First-principles data

Q: What does DFT (PBEsol) give for CoPt2Cu3 (Pmmm)?
A: The unit-cell volume (Z = 1) is 75.40 Å³.

Q: What does DFT (PBE) give for mercury selenide (P6_3/mmc)?
A: The unit cell volume (4 atoms) is 99.48 Å³.

Q: What does r²SCAN+D3 give for strontium zirconium selenide (Pnma)?
A: The conventional cell volume is 513.4 Å³ and the number of formula units Z is 4.

Q: What does r2SCAN meta-GGA give for In5 Sc4 Y1 (P4/mmm)?
A: The cell volume is 230.6 Å³ and the number of formula units Z is 1.

Q: What does DFT (PBE) give for ordered Cs0.5Rb0.5Au (P-3m1)?
A: The volume of the conventional unit cell is 192.3 Å³ and the number of atoms in the cell is 4.

Q: What does SevenNet-l3i5 (machine-learned potential) give for RbPF6 (R-3)?
A: The unit cell volume (hexagonal axes) is 371.3 Å³ and the number of formula units Z is 3.

Task: estimate the WC result for C6 Hf1 Nb1 Ta4 (P3m1).
Answer: unit cell volume (12 atoms) 134.6 Å³

Task: estimate the r2SCAN meta-GGA result for H2 Ra1 (P4/nmm).
Answer: cell volume V 125.3 Å³, number of formula units Z 2 and volume per atom 20.89 Å³

Task: estimate the DFT (PBEsol) result for Au2 Hg2 Y2 Zn1 (P1).
Answer: unit cell volume (7 atoms) 146.6 Å³

Q: What does r2SCAN meta-GGA give for InGaAlSb3 (P3m1)?
A: The conventional cell volume (6 atoms) is 187.1 Å³.

Task: estimate the r²SCAN+U result for Fe1 Lu1 O3 (Cmcm).
Answer: volume of the unit cell 214.2 Å³ and number of formula units Z 4

Q: What does rMS-RPBEl give for Ag1 Mg1 O6 S2 (C2/m)?
A: The cell volume (Z = 2) is 285.3 Å³.

Q: What does r²SCAN+rVV10 give for Ca1 Hg1 Na1 Sb1 (F-43m)?
A: The unit cell volume (Z = 4) is 423.8 Å³.

Task: estimate the PET-OMat-S (machine-learned potential) result for Au4 Sb1 Sn1 (P4/mmm).
Answer: unit cell volume (6 atoms) 124.6 Å³ and volume per atom 20.76 Å³

Task: estimate the mBEEF result for Ag5 Sr1 (F-43m).
Answer: unit cell volume 509.4 Å³ and number of formula units Z 4

Q: What does DFT (PBEsol) give for Ag2 Ge1 Hg1 S2 Te2 (C2)?
A: The cell volume V is 425.2 Å³ and the number of atoms in the cell is 16.

Task: estimate the AM05 result for ordered Si0.5Sn0.5 (P-3m1).
Answer: unit cell volume 218.3 Å³ and number of atoms in the cell 8

Q: What does r2SCAN meta-GGA give for Ni6Al2B (Fm-3m)?
A: The conventional cell volume is 382.7 Å³ and the number of atoms in the cell is 36.

Task: estimate the r²SCAN+D3 result for C40 chromium disilicide (P6_222).
Answer: unit cell volume 102.5 Å³ and number of atoms in the cell 9

Q: What does DFT (PBEsol) give for Mg2Cd2ZnS5 (Imm2)?
A: The unit-cell volume (20 atoms) is 453.2 Å³.

Task: estimate the r²SCAN+rVV10 result for Cs3 Dy2 Se6 Tb1 (C2/m).
Answer: cell volume (Z = 2) 764.9 Å³

Q: What does r2SCAN meta-GGA give for Ag3 Pt4 Sn1 (I4/mmm)?
A: The cell volume (16 atoms) is 264.0 Å³.

Q: What does r²SCAN+D3(BJ) give for Bi1 In1 S3 (Cm)?
A: The unit cell volume (Z = 4) is 488.6 Å³.

Task: estimate the r²SCAN+rVV10 result for Hg3Te2Se (Imm2).
Answer: cell volume V 392.9 Å³ and number of formula units Z 2

Task: estimate the WC result for tin (R-3).
Answer: cell volume V (hexagonal axes) 737.8 Å³ and number of atoms in the cell 24

Q: What does DFT (PBEsol) give for Cd2 Hf1 O6 Zr1 (P4/mmm)?
A: The unit cell volume is 135.2 Å³ and the number of atoms in the cell is 10.

Q: What does PET-OMat-S (machine-learned potential) give for ordered In0.8Al0.2Sb (I-4m2)?
A: The conventional cell volume (20 atoms) is 703.6 Å³.

Task: estimate the r2SCAN meta-GGA result for Ge2SnC3 (P3m1).
Answer: unit-cell volume (Z = 1) 82.07 Å³

Task: estimate the PET-OMAD-S+D3(BJ) (machine-learned potential) result for Ga3 In1 S1 Te3 (P3m1).
Answer: unit cell volume 217.3 Å³ and number of formula units Z 1

Task: estimate the r²SCAN+rVV10 result for In2SnSe4 (Cc).
Answer: conventional cell volume (Z = 16) 3242 Å³

Q: What does MS2 give for h-scandium nitride (P6_3/mmc)?
A: The volume of the unit cell is 53.61 Å³ and the number of formula units Z is 2.

Q: What does r2SCAN meta-GGA give for Rh1 Sn1 Zr1 (P-62c)?
A: The cell volume (Z = 6) is 341.6 Å³.